Simulation summary

DFT (r2SCAN) run on tetragonal CuGa3 intermetallic in P4/mmm finished: E_hull = 140 meV/atom, cohesive energy (E_coh) = 3.04 eV atom⁻¹, electronic density of states at the Fermi level N(EF) = 0.29 per eV per atom, bare linear specific-heat coefficient γb = 2.76 mJ/(mol K²), crystal density = 7.32 g cm⁻³
DFT (r2SCAN) run on monoclinic Sr2Ru2Si2B in C2/m finished: E_hull = 56 meV/atom, cohesive energy (E_coh) = 5.12 eV atom⁻¹, electronic density of states at the Fermi level N(EF) = 0.41 per eV per atom, bare linear specific-heat coefficient γb = 6.72 mJ/(mol K²), crystal density = 5.16 g cm⁻³
DFT (r2SCAN) run on Ti2VAu in P42/mmc finished: E_hull = 0.0 meV/atom, cohesive energy (E_coh) = 4.69 eV atom⁻¹, electronic density of states at the Fermi level N(EF) = 0.70 per eV per atom, bare linear specific-heat coefficient γb = 6.60 mJ/(mol K²), crystal density = 8.98 g cm⁻³, formation energy E_f calculated with spin–orbit coupling (SOC) = -0.359 eV atom⁻¹
DFT (r2SCAN) run on tetragonal NbNiIr2 intermetallic in P4/mmm finished: E_hull = 51 meV/atom, cohesive energy (E_coh) = 6.84 eV atom⁻¹, electronic density of states at the Fermi level N(EF) = 0.37 per eV per atom, bare linear specific-heat coefficient γb = 3.48 mJ/(mol K²), crystal density = 15.82 g cm⁻³, formation energy E_f calculated with spin–orbit coupling (SOC) = -0.507 eV atom⁻¹
DFT (r2SCAN) run on orthorhombic VFeCoNi intermetallic in Pmmm finished: E_hull = 83 meV/atom, cohesive energy (E_coh) = 4.81 eV atom⁻¹, electronic density of states at the Fermi level N(EF) = 0.44 per eV per atom, bare linear specific-heat coefficient γb = 4.16 mJ/(mol K²), crystal density = 8.25 g cm⁻³
DFT (r2SCAN) run on tetragonal NbFeNi2 intermetallic in I4/mmm finished: E_hull = 70 meV/atom, cohesive energy (E_coh) = 5.23 eV atom⁻¹, electronic density of states at the Fermi level N(EF) = 0.61 per eV per atom, bare linear specific-heat coefficient γb = 5.76 mJ/(mol K²), crystal density = 8.88 g cm⁻³
DFT (r2SCAN) run on monoclinic ErZn11Al intermetallic in C2/m finished: E_hull = 7 meV/atom, electronic density of states at the Fermi level N(EF) = 0.21 per eV per atom, bare linear specific-heat coefficient γb = 6.5 mJ/(mol K²), crystal density = 7.70 g cm⁻³
DFT (r2SCAN) run on monoclinic Pd8Si2Bi in C2/m finished: E_hull = 13 meV/atom, cohesive energy (E_coh) = 4.54 eV atom⁻¹, electronic density of states at the Fermi level N(EF) = 0.38 per eV per atom, bare linear specific-heat coefficient γb = 9.8 mJ/(mol K²), crystal density = 10.74 g cm⁻³, formation energy E_f calculated with spin–orbit coupling (SOC) = -0.483 eV atom⁻¹
DFT (r2SCAN) run on BaPd2GaSn in P4/nmm finished: E_hull = 46 meV/atom, cohesive energy (E_coh) = 3.99 eV atom⁻¹, electronic density of states at the Fermi level N(EF) = 0.40 per eV per atom, bare linear specific-heat coefficient γb = 4.70 mJ/(mol K²), crystal density = 7.87 g cm⁻³, formation energy E_f calculated with spin–orbit coupling (SOC) = -0.716 eV atom⁻¹
DFT (r2SCAN) run on monoclinic magnesium aluminum germanide (Mg2AlGe) in P21/m finished: E_hull = 172 meV/atom, cohesive energy (E_coh) = 2.82 eV atom⁻¹, electronic density of states at the Fermi level N(EF) = 0.21 per eV per atom, bare linear specific-heat coefficient γb = 1.96 mJ/(mol K²), crystal density = 3.19 g cm⁻³
DFT (r2SCAN) run on monoclinic Pu2C2Br in C2/c finished: E_hull = 0.0 meV/atom, cohesive energy (E_coh) = 5.47 eV atom⁻¹, electronic density of states at the Fermi level N(EF) = 0.78 per eV per atom, bare linear specific-heat coefficient γb = 9.20 mJ/(mol K²), crystal density = 10.26 g cm⁻³, formation energy E_f calculated with spin–orbit coupling (SOC) = -0.847 eV atom⁻¹
DFT (r2SCAN) run on tetragonal lanthanum cadmium silicide (La2CdSi2) in P4/mbm finished: E_hull = 0.0 meV/atom, cohesive energy (E_coh) = 4.36 eV atom⁻¹, electronic density of states at the Fermi level N(EF) = 0.42 per eV per atom, bare linear specific-heat coefficient γb = 4.90 mJ/(mol K²), crystal density = 5.85 g cm⁻³
DFT (r2SCAN) run on orthorhombic Mg4AuIn intermetallic in Pmmm finished: E_hull = 89 meV/atom, cohesive energy (E_coh) = 2.36 eV atom⁻¹, electronic density of states at the Fermi level N(EF) = 0.35 per eV per atom, bare linear specific-heat coefficient γb = 5.04 mJ/(mol K²), crystal density = 5.10 g cm⁻³, formation energy E_f calculated with spin–orbit coupling (SOC) = -0.255 eV atom⁻¹
DFT (r2SCAN) run on monoclinic Fe2Pd3Pt2 intermetallic in C2/m finished: E_hull = 10 meV/atom, cohesive energy (E_coh) = 4.94 eV atom⁻¹, electronic density of states at the Fermi level N(EF) = 0.56 per eV per atom, bare linear specific-heat coefficient γb = 9.24 mJ/(mol K²), crystal density = 13.44 g cm⁻³, formation energy E_f calculated with spin–orbit coupling (SOC) = -0.211 eV atom⁻¹
DFT (r2SCAN) run on triclinic La6CoRhIn2 intermetallic in P-1 finished: E_hull = 65 meV/atom, cohesive energy (E_coh) = 4.29 eV atom⁻¹, electronic density of states at the Fermi level N(EF) = 0.86 per eV per atom, bare linear specific-heat coefficient γb = 20.2 mJ/(mol K²), crystal density = 6.45 g cm⁻³
DFT (r2SCAN) run on orthorhombic LaNiZn intermetallic in Pnma finished: E_hull = 5 meV/atom, cohesive energy (E_coh) = 3.71 eV atom⁻¹, electronic density of states at the Fermi level N(EF) = 0.69 per eV per atom, bare linear specific-heat coefficient γb = 4.86 mJ/(mol K²), crystal density = 7.48 g cm⁻³
DFT (r2SCAN) run on La8RhAg2 in C2/m finished: E_hull = 36 meV/atom, cohesive energy (E_coh) = 4.11 eV atom⁻¹, electronic density of states at the Fermi level N(EF) = 1.10 per eV per atom, bare linear specific-heat coefficient γb = 28.6 mJ/(mol K²), crystal density = 6.84 g cm⁻³
DFT (r2SCAN) run on tetragonal CaTi2Pt2 intermetallic in I4/mmm finished: E_hull = 7 meV/atom, cohesive energy (E_coh) = 5.46 eV atom⁻¹, electronic density of states at the Fermi level N(EF) = 0.53 per eV per atom, bare linear specific-heat coefficient γb = 6.25 mJ/(mol K²), crystal density = 8.70 g cm⁻³, formation energy E_f calculated with spin–orbit coupling (SOC) = -0.893 eV atom⁻¹
r²SCAN+rVV10 run on tetragonal tin bismuth arsenide (SnBi2As3) in I4/mmm finished: E_hull = 52 meV/atom, cohesive energy (E_coh) = 2.97 eV atom⁻¹, electronic density of states at the Fermi level N(EF) = 0.39 per eV per atom, bare linear specific-heat coefficient γb = 5.46 mJ/(mol K²), crystal density = 8.24 g cm⁻³, formation energy E_f calculated with spin–orbit coupling (SOC) = 0.031 eV atom⁻¹
DFT (r2SCAN) run on tetragonal YNi2Ga2 intermetallic in I4/mmm finished: E_hull = 39 meV/atom, cohesive energy (E_coh) = 4.41 eV atom⁻¹, electronic density of states at the Fermi level N(EF) = 0.54 per eV per atom, bare linear specific-heat coefficient γb = 6.40 mJ/(mol K²), crystal density = 7.12 g cm⁻³
DFT (r2SCAN) run on Y2Au3Ga2 in C2/m finished: E_hull = 70 meV/atom, cohesive energy (E_coh) = 4.22 eV atom⁻¹, electronic density of states at the Fermi level N(EF) = 0.45 per eV per atom, bare linear specific-heat coefficient γb = 7.42 mJ/(mol K²), crystal density = 10.77 g cm⁻³, formation energy E_f calculated with spin–orbit coupling (SOC) = -0.780 eV atom⁻¹
DFT (r2SCAN) run on tetragonal magnesium iron boride (MgFe4B4) in P42/n finished: E_hull = 82 meV/atom, cohesive energy (E_coh) = 5.17 eV atom⁻¹, electronic density of states at the Fermi level N(EF) = 0.19 per eV per atom, bare linear specific-heat coefficient γb = 4.14 mJ/(mol K²), crystal density = 5.36 g cm⁻³
DFT (r2SCAN) run on orthorhombic Sr2PtAu3 intermetallic in Pmm2 finished: E_hull = 63 meV/atom, cohesive energy (E_coh) = 4.02 eV atom⁻¹, electronic density of states at the Fermi level N(EF) = 0.33 per eV per atom, bare linear specific-heat coefficient γb = 4.68 mJ/(mol K²), crystal density = 10.62 g cm⁻³, formation energy E_f calculated with spin–orbit coupling (SOC) = -0.749 eV atom⁻¹
DFT (r2SCAN) run on hexagonal titanium aluminum carbide (TiAl3C3) in P63/mmc finished: E_hull = 58 meV/atom, cohesive energy (E_coh) = 5.84 eV atom⁻¹, electronic density of states at the Fermi level N(EF) = 0.20 per eV per atom, bare linear specific-heat coefficient γb = 3.36 mJ/(mol K²), crystal density = 3.58 g cm⁻³